Calculated properties

Calculations on Ni-B-P glass (40 at.% B and 8 at.% P, balance Ni) with DFT-r2SCAN (remark: a learned potential made the glass) yield a mass density of 6.82 g/cm3. Calculations on VPbO$_2$ (vanadium lead oxide) (R-3m, rhombohedral) (↑↑↓↓ spin order) with DFT-r2SCAN yield a DOS within ~0.4 eV of E$_F$ of 0.494 states/eV per atom and a maximum atom-resolved spin moment of 1.625 Bohr magnetons. Calculations on YbTe2 (P4/nmm) with r2SCAN+rVV10 yield a number of electrons in occupied 5d states per Yb atom of 1.9, a number of electrons in occupied 4f states per Yb atom of 13.6, an occupied Yb 4f band centre relative to E$_F$ of -0.77 eV, a number of electrons in occupied 5s states per Te atom of 1.7, an occupied Te 5s band centre relative to E$_F$ of -11.02 eV and a number of electrons in occupied 5p states per Te atom of 4.3. Calculations on Ag$_3$Zn$_2$Ga$_2$ intermetallic (C2/m, monoclinic) with DFT-r2SCAN yield a 11 component of the elastic stiffness tensor in Voigt notation of 114 GPa, a 12 component of the elastic stiffness tensor in Voigt notation of 83.8 GPa, a 13 component of the elastic stiffness tensor in Voigt notation of 77.2 GPa, a 22 component of the elastic stiffness tensor in Voigt notation of 92.2 GPa, a 23 component of the elastic stiffness tensor in Voigt notation of 66.4 GPa and a 33 component of the elastic stiffness tensor in Voigt notation of 164 GPa. With TM, we obtain for Hf$_5$Cd intermetallic (P4/mmm, tetragonal) a formation energy from the elements of 0.00 eV per atom. With DFT-r2SCAN, we obtain for V10Si6N (P-31m) (remark: metallic, and in good metals electrons carry most of the heat) a Pugh's ductility index (B/G) of 1.51, a longitudinal wave speed c$_L$ of 8.55 km/s, a sound velocity v$_T$ (shear mode) of 5.07 km/s, a mean acoustic wave velocity of 5.62 km/s, a Debye temperature of 725 K and a minimum lattice thermal conductivity of 2.0 W m⁻¹ K⁻¹. Calculations on ZrTiSbP (P-3m1) with DFT-r2SCAN yield a Fermi-level density of states g(E$_F$) in the presence of SOC of 0.30 per eV per atom. Calculations on SrLa$_2$As$_3$ (strontium lanthanum arsenide) (P-3m1, trigonal) with r2SCAN+rVV10 yield a formation energy from the elements of -1.55 eV per atom.